Task: estimate the DFT-r2SCAN result for RbTeO3 (Fm-3m) (remark: or more).
Answer: electrons' distance to the next band at their edge 5.00 eV

Q: What does r²SCAN+rVV10 give for Cs₂PdCl₅ (I4/mmm, #139)?
A: The electrons' distance to the next band at their edge is 0.25 eV.